| compound | space group | functional | result |
|---|---|---|---|
| LaPd | #63 | HISS | unit cell volume (8 atoms) 208.5 Å³ |
| Zr6MnRu3Al2O2 | P4mm | r2SCAN | unit cell volume 219.7 Å³; number of atoms in the cell 14; volume per atom 15.69 Å³ |
| MgMnCm2O6 | #14 | r2SCAN+U | unit cell volume (20 atoms) 228.2 Å³ |
| TiAgCu2 | #225 | r2SCAN | unit cell volume 223.6 Å³; number of formula units Z 4; volume per atom 13.98 Å³ |
| Sc2ZnSnO6 | #146 | r2SCAN+D3(BJ) | unit cell volume (hexagonal axes, 30 atoms) 344.5 Å³ |
| LaCoAl5 | #123 | HSE06 | unit cell volume 128.2 Å³; number of formula units Z 1 |
| Ra2CrNbO6 | Fm-3m | r2SCAN+U | unit cell volume (Z = 4) 545.6 Å³ |
| MgMn2NP | #63 | r2SCAN | unit cell volume (20 atoms) 224.1 Å³ |